Computed values

Sr<sub>2</sub>SbF (No. 12) by r2SCAN → unit-cell volume (Z = 4) 461.6 Å³
Ba<sub>7</sub>Co<sub>2</sub>O<sub>10</sub> (No. 139) by r2SCAN → volume of the conventional unit cell 677.2 Å³, number of atoms in the cell 38
RuCo<sub>3</sub> (No. 166) by SevenNet-l3i5 (machine-learned potential) → cell volume V (hexagonal axes) 142.8 Å³, number of formula units Z 3, volume per atom 11.90 Å³
ordered Mg<sub>0.5</sub>Hg<sub>0.5</sub>Te<sub>0.25</sub>Se<sub>0.75</sub> (No. 8) by r2SCAN → unit cell volume 470.8 Å³, number of atoms in the cell 16
ReO3-type CaHfF<sub>6</sub> by PET-MAD-S 1.6 (machine-learned potential) → volume of the unit cell (32 atoms) 614.3 Å³
Na2CN2 (C2/m) by LDA → unit cell volume 120.3 Å³, number of formula units Z 2
ordered Ba<sub>0.25</sub>Ca<sub>0.75</sub>Si<sub>2</sub> (No. 155) by LDA → unit cell volume (hexagonal axes) 773.1 Å³, number of atoms in the cell 36, volume per atom 21.48 Å³
rubidium ferrite (RbFeO<sub>2</sub>) (No. 4) by r2SCAN+U → unit cell volume 454.6 Å³, number of formula units Z 6, volume per atom 18.94 Å³
Pb2CuWSe6 (I4/m) by PET-MAD-S 1.6 (machine-learned potential) → unit-cell volume 474.1 Å³, number of atoms in the cell 20
Nb3ReSe8 (Cm) by r2SCAN+D3(BJ) → unit cell volume 515.6 Å³, number of formula units Z 2, volume per atom 21.48 Å³
rock-salt zirconium nitride by r2SCAN → volume of the unit cell (Z = 4) 96.46 Å³
ordered MoSe<sub>1.5</sub>Te<sub>0.5</sub> (No. 164) by optB88-vdW → volume of the conventional unit cell 274.7 Å³, number of atoms in the cell 12
Rb3TaTeSe3 (R3m) by r2SCAN+rVV10 → cell volume (hexagonal axes) 874.1 Å³, number of atoms in the cell 24
CsSnTe<sub>2</sub>S (No. 1) by LDA → cell volume 354.3 Å³, number of formula units Z 2, volume per atom 35.43 Å³
Bi<sub>8</sub>Ir<sub>7</sub>O<sub>29</sub>(BO<sub>3</sub>) (No. 1) by r2SCANh → cell volume V 604.8 Å³, number of formula units Z 1
aluminum monoxycarbide (Al<sub>2</sub>CO) (No. 122) by PET-OMAD-S (machine-learned potential) → cell volume V (16 atoms) 179.2 Å³
WMnFeGa (No. 93) by AM05 → volume of the conventional unit cell 195.3 Å³, number of atoms in the cell 16
face-centered cubic iridium by PW91 → unit cell volume 58.04 Å³, number of atoms in the cell 4
AuBe5-type UNi<sub>5</sub> by B3LYP+SOC → cell volume 313.4 Å³, number of formula units Z 4
MnMoTeO<sub>6</sub> (No. 18) by r2SCAN+U+rVV10 → unit-cell volume (18 atoms) 239.8 Å³
Mg<sub>15</sub>ZnSn<sub>16</sub>As<sub>16</sub>P<sub>16</sub> (No. 5) by HSEsol → cell volume 3268 Å³, number of formula units Z 2
Nb<sub>2</sub>VCN<sub>2</sub> (No. 164) by SevenNet-0 (machine-learned potential) → volume of the unit cell 63.08 Å³, number of formula units Z 1
TaRhAuMn (No. 119) by MACE-MPA-0 (machine-learned potential) → cell volume V 125.5 Å³, number of atoms in the cell 8, volume per atom 15.69 Å³
Ga<sub>4</sub>Al<sub>2</sub>P<sub>5</sub>Sb (No. 8) by GFN1-xTB (tight binding) → cell volume 547.6 Å³, number of formula units Z 2